First-principles data

Fe15GaGe4 (space group P4/mmm), (111) surface
functional: r2SCAN meta-GGA
work function: 4.20 eV

SrCaMgP2 (space group Cmc21)
functional: r2SCAN+rVV10
highest phonon frequency: 394 cm-1
highest longitudinal phonon frequency at gamma: 394 cm-1
mean phonon frequency: 202 cm-1
Debye temperature of the mean phonon frequency: 387 K
widest phonon gap: 0 cm-1
zero point energy: 37.5 meV/atom

HfTi₂Ni₄Sb₄ (space group I4̄2m)
functional: r2SCAN meta-GGA
isochoric specific heat at 298 K: 0.256 J/(g K)

Pd₇SnGe₂ (space group I4/mmm)
functional: r2SCAN meta-GGA
interband ε2 (3 eV): 10
interband ε2 (5 eV): 6.4

Nb₄RuMo₃ (space group P4/mmm)
functional: PET-MAD-S 1.6 (machine-learned potential)
bulk modulus: 165 GPa

Rb₂BaZn₂S₄ (space group C2/m)
functional: r2SCAN+rVV10
electron mass (along b): 0.29 m_e
electron mass (at 20° from a): 0.32 m_e
electron mass (at 20° from the normal to the ab plane): 0.41 m_e

Li₃SrTcN₃ (space group R3̄)
functional: r2SCAN meta-GGA
mean Bader charge (Li): 0.86 e
mean Bader charge (Sr): 1.45 e
mean Bader charge (Tc): 1.10 e
mean Bader charge (N): -1.72 e

CaZnOS (space group P6₃mc), point defect v(S)
functional: r2SCAN with HSE06 band edges
transition level above valence band (+2/0): 1.64 eV
transition level below conduction band (+2/0): 2.40 eV
transition level above valence band (0/-1): 3.47 eV
transition level below conduction band (0/-1): 0.58 eV
transition level above valence band (-1/-2): 3.91 eV
transition level below conduction band (-1/-2): 0.13 eV

NiIr₈ (space group I4/mmm)
functional: PBEsol + SOC
plasma energy: 5.3 eV
root mean square Fermi speed: 0.37 ×10⁶ m/s
states of both spins at Fermi level: 1.10 per eV per atom
electron phonon coupling lambda: 0.44
transport electron phonon coupling: 0.45
phonon energy below which half of the transport coupling lies: 18 meV

Sc₂GaB₂ (space group Pmma)
functional: r2SCAN meta-GGA
density: 4.49 g/cm³
energy above competing phases: 40 meV/atom
cohesive energy: 5.43 eV/atom
states at Fermi level: 0.28 per eV per atom

Ba₂Sn₃Bi₂ (space group C2/m)
functional: r2SCAN+rVV10
interband ε2 (3 eV): 12
interband ε2 (5 eV): 6.0

Ca₂Hf₇O₁₆ (space group R3̄), point defect Nb(Hf), 3a site at (0, 0, 0)
functional: DD-RSH-CAM
transition level above valence band (+1/0): 4.55 eV
transition level below conduction band (+1/0): 2.56 eV
transition level above valence band (-2/-3): 6.75 eV
transition level below conduction band (-2/-3): 0.35 eV

Ga₂Se (space group P3̄m1)
functional: r2SCAN+rVV10
calculated band gap: 0.00 eV

HfSnS₃Se (space group P1̄), point defect Br(Se), 1/4 substitution
functional: vdW-DF2
calculated widest gap near the Fermi level: 0.825 eV
calculated gap between filled and empty levels: 0.000 eV

amorphous Ge36Te39Se25
functional: r2SCAN with HSE06's shift
remark: a learned potential made the glass; this method failed a lab check: Tauc gap, between like materials
calculated Tauc gap: 0.707 eV

KLiMgS₂ (space group C2/m)
functional: r2SCAN shifted to the HSE06 gap
onset of direct absorption at 1 per μm: 4.12 eV
calculated onset above band gap: 0.07 eV
onset of direct absorption at 10 per μm: 5.04 eV
direct absorption at 589 nm: 0.00 per μm
efficiency of an ideal solar cell 0.5 μm thick by direct absorption: 0.0 %